Simulation summary

c-N4Zr3 (space group I-43d, cubic), (110) in-plane biaxial strain of +1% by r2SCAN => lowest optical-branch frequency at the BZ center (negative for an imaginary mode) 119.8 cm-1
monoclinic Be3SeTe3Zn (space group Pm, monoclinic), (100)-plane biaxial strain: +2%, cell clamped out of plane by PBEsol => lowest optical-branch frequency at the BZ center (negative for an imaginary mode) 55.28 cm-1
Cu3Sn4 (space group C2/m) by r2SCAN => lowest optical-branch frequency at the BZ center (negative for an imaginary mode) 62.44 cm-1
trigonal Ba3Bi2FeO9 (space group P-3m1, trigonal), sheared by +4.5% between the [11-20] and [1-100] axes by PET-OMat-S (machine-learned potential) => lowest optical-branch frequency at the BZ center (negative for an imaginary mode) 48.13 cm-1